{"compound": "Co2(SeO3)F2", "space_group": "Pnma, No. 62", "method": "r²SCAN+U", "field gradient Vzz (Co) [×10²¹ V/m²]": 9.21, "field gradient's asymmetry (Co)": 0.67, "quadrupole coupling size (Co) [MHz]": 93.5, "highest NQR line (Co) [MHz]": 19.1, "field gradient Vzz (Se) [×10²¹ V/m²]": -37.0, "field gradient's asymmetry (Se)": 0.01}
{"compound": "Y2MgPtO6", "space_group": "P21/c, No. 14", "method": "r2SCAN", "field gradient Vzz (Y) [×10²¹ V/m²]": -8.47, "field gradient's asymmetry (Y)": 0.47, "field gradient Vzz (Mg) [×10²¹ V/m²]": -0.36, "field gradient's asymmetry (Mg)": 0.85, "quadrupole coupling size (Mg) [MHz]": 1.71, "highest NQR line (Mg) [MHz]": 0.464}
{"compound": "KTl2VS4", "space_group": "Pmn21, No. 31", "method": "r²SCAN+rVV10", "field gradient Vzz (V) [×10²¹ V/m²]": 2.05, "field gradient's asymmetry (V)": 0.35, "quadrupole coupling size (V) [MHz]": 2.57, "highest NQR line (V) [MHz]": 0.544}
{"compound": "Sc3Zn2In3", "space_group": "P-62m, No. 189", "method": "r2SCAN", "field gradient Vzz (Sc) [×10²¹ V/m²]": 2.10, "field gradient's asymmetry (Sc)": 0.33, "quadrupole coupling size (Sc) [MHz]": 11.2, "highest NQR line (Sc) [MHz]": 2.37, "field gradient Vzz (Zn) [×10²¹ V/m²]": -1.72, "field gradient's asymmetry (Zn)": 0.00}
{"compound": "La3RhIr2Sn3", "space_group": "P-62m, No. 189", "method": "r2SCAN", "field gradient Vzz (La) [×10²¹ V/m²]": -9.54, "field gradient's asymmetry (La)": 0.71, "quadrupole coupling size (La) [MHz]": 47.5, "highest NQR line (La) [MHz]": 9.64, "field gradient's asymmetry (Rh)": 0.00}
{"compound": "Mg2ZnMoO6", "space_group": "R3", "method": "r2SCAN", "field gradient Vzz (Zn) [×10²¹ V/m²]": 15.7, "field gradient's asymmetry (Zn)": 0.00, "quadrupole coupling size (Zn) [MHz]": 46.3, "highest NQR line (Zn) [MHz]": 13.9, "field gradient Vzz (Mo) [×10²¹ V/m²]": 8.46, "field gradient's asymmetry (Mo)": 0.00}
{"compound": "BaThN2", "space_group": "P63/mmc", "method": "r2SCAN", "field gradient Vzz (Ba) [×10²¹ V/m²]": -24.9, "field gradient's asymmetry (Ba)": 0.00, "quadrupole coupling size (Ba) [MHz]": 142, "highest NQR line (Ba) [MHz]": 71.1, "field gradient Vzz (Th) [×10²¹ V/m²]": 39.7, "field gradient's asymmetry (Th)": 0.00}
{"compound": "Rb2PbHg2Se4", "space_group": "C2/m, No. 12", "method": "r²SCAN+rVV10", "field gradient Vzz (Rb) [×10²¹ V/m²]": -0.69, "field gradient's asymmetry (Rb)": 0.53, "quadrupole coupling size (Rb) [MHz]": 2.23, "highest NQR line (Rb) [MHz]": 1.17, "field gradient Vzz (Pb) [×10²¹ V/m²]": 28.0, "field gradient's asymmetry (Pb)": 0.04}
{"compound": "YSc2Mg6", "space_group": "P6/mmm, No. 191", "method": "r2SCAN", "field gradient Vzz (Mg) [×10²¹ V/m²]": 1.31, "field gradient's asymmetry (Mg)": 0.01, "quadrupole coupling size (Mg) [MHz]": 6.32, "highest NQR line (Mg) [MHz]": 1.90}
{"compound": "PbGaIBr4", "space_group": "C2/m, No. 12", "method": "r²SCAN+rVV10", "field gradient Vzz (I) [×10²¹ V/m²]": -31.5, "field gradient's asymmetry (I)": 0.45, "quadrupole coupling size (I) [MHz]": 525, "highest NQR line (I) [MHz]": 152}
{"compound": "Rh2Pt8Sn", "space_group": "C2/m, No. 12", "method": "r2SCAN", "field gradient Vzz (Rh) [×10²¹ V/m²]": -1.45, "field gradient Vzz (Sn) [×10²¹ V/m²]": 1.49, "field gradient's asymmetry (Sn)": 0.75}
{"compound": "Mg4Au5Ga", "space_group": "P4/mmm, No. 123", "method": "r2SCAN", "field gradient Vzz (Ga) [×10²¹ V/m²]": -2.66, "field gradient's asymmetry (Ga)": 0.00, "quadrupole coupling size (Ga) [MHz]": 11.0, "highest NQR line (Ga) [MHz]": 5.51}
{"compound": "C13H17ClN4O3", "space_group": "P-1", "method": "r²SCAN+rVV10", "field gradient Vzz (Cl) [×10²¹ V/m²]": 3.53, "field gradient's asymmetry (Cl)": 0.38, "quadrupole coupling size (Cl) [MHz]": 6.98, "highest NQR line (Cl) [MHz]": 3.57}
{"compound": "Na2RuH2F8", "space_group": "C2/m", "method": "r2SCAN", "field gradient Vzz (Na) [×10²¹ V/m²]": 0.33, "field gradient's asymmetry (Na)": 0.93, "quadrupole coupling size (Na) [MHz]": 0.818, "highest NQR line (Na) [MHz]": 0.464, "field gradient Vzz (Ru) [×10²¹ V/m²]": 22.5, "field gradient's asymmetry (Ru)": 0.41}
{"compound": "RbCoTiTe3", "space_group": "P21/m, No. 11", "method": "r²SCAN+rVV10", "field gradient Vzz (Rb) [×10²¹ V/m²]": -3.27, "field gradient's asymmetry (Rb)": 0.05, "quadrupole coupling size (Rb) [MHz]": 10.6, "highest NQR line (Rb) [MHz]": 5.28, "field gradient Vzz (Co) [×10²¹ V/m²]": 3.13, "field gradient's asymmetry (Co)": 0.62}
{"compound": "La2Pt3Al5", "space_group": "Ibam, No. 72", "method": "r2SCAN", "field gradient Vzz (La) [×10²¹ V/m²]": 3.07, "quadrupole coupling size (La) [MHz]": 15.3, "highest NQR line (La) [MHz]": 3.28}
{"compound": "TlCoTc2O8", "space_group": "C2/m, No. 12", "method": "r²SCAN+U", "field gradient Vzz (Tc) [×10²¹ V/m²]": 6.48, "field gradient's asymmetry (Tc)": 0.53, "quadrupole coupling size (Tc) [MHz]": 20.2, "highest NQR line (Tc) [MHz]": 3.29}
{"compound": "Y2MgZn4Ga3", "space_group": "P-4m2, No. 115", "method": "r2SCAN", "field gradient Vzz (Y) [×10²¹ V/m²]": 4.66, "field gradient's asymmetry (Y)": 0.67, "field gradient Vzz (Mg) [×10²¹ V/m²]": -0.90, "field gradient's asymmetry (Mg)": 0.00, "quadrupole coupling size (Mg) [MHz]": 4.35, "highest NQR line (Mg) [MHz]": 1.30}
{"compound": "SrPd2SnP", "space_group": "P4/nmm, No. 129", "method": "r2SCAN", "field gradient Vzz (Sr) [×10²¹ V/m²]": 1.86, "field gradient's asymmetry (Sr)": 0.00, "quadrupole coupling size (Sr) [MHz]": 13.7, "highest NQR line (Sr) [MHz]": 2.28, "field gradient Vzz (Sn) [×10²¹ V/m²]": -13.8, "field gradient's asymmetry (Sn)": 0.00}
{"compound": "CaSn2O4", "space_group": "Imma, No. 74", "method": "r2SCAN", "field gradient Vzz (Ca) [×10²¹ V/m²]": -4.67, "field gradient's asymmetry (Ca)": 0.34, "quadrupole coupling size (Ca) [MHz]": 4.61, "highest NQR line (Ca) [MHz]": 0.976}
{"compound": "Y3RuAl3Sn2", "space_group": "P-62m, No. 189", "method": "r2SCAN", "field gradient Vzz (Al) [×10²¹ V/m²]": -3.58, "field gradient's asymmetry (Al)": 0.13, "quadrupole coupling size (Al) [MHz]": 12.7, "highest NQR line (Al) [MHz]": 3.79, "field gradient Vzz (Sn) [×10²¹ V/m²]": -12.5, "field gradient's asymmetry (Sn)": 0.00}
{"compound": "Hf3PdAl3Si2", "space_group": "P-62m", "method": "r2SCAN", "field gradient Vzz (Hf) [×10²¹ V/m²]": -6.60, "field gradient's asymmetry (Hf)": 0.12, "quadrupole coupling size (Hf) [MHz]": 538, "highest NQR line (Hf) [MHz]": 115, "field gradient Vzz (Pd) [×10²¹ V/m²]": -2.32, "field gradient's asymmetry (Pd)": 0.00}
{"compound": "Au5GaAl", "space_group": "Imma, No. 74", "method": "r2SCAN", "field gradient Vzz (Ga) [×10²¹ V/m²]": 10.8, "field gradient's asymmetry (Ga)": 0.45, "quadrupole coupling size (Ga) [MHz]": 44.5, "highest NQR line (Ga) [MHz]": 23.0, "field gradient Vzz (Al) [×10²¹ V/m²]": -0.74, "field gradient's asymmetry (Al)": 0.52}
{"compound": "Fe2Pd3Pt4", "space_group": "C2/m, No. 12", "method": "r2SCAN", "field gradient Vzz (Fe) [×10²¹ V/m²]": -2.33, "field gradient's asymmetry (Fe)": 0.09}